Computed values

Q: What does DFT (r2SCAN) give for rhombohedral ScCu<sub>4</sub>P<sub>2</sub> (R-3m, #166)?
A: The E<sub>hull</sub> is 62 meV/atom, the cohesive energy is 4.26 eV/atom, the total DOS at the Fermi energy is 0.18 per eV per atom, the bare electronic specific heat coefficient γ is 2.87 mJ/(mol K²) and the density is 6.40 g/cm^3.